Computed values

LuFe2Si2 (space group I4/mmm) / r2SCAN + spin-orbit coupling / spin magnetisation 0.77 T
Pd12PtAu3 (space group #123) / r2SCAN + spin-orbit coupling / spin magnetisation 0.18 T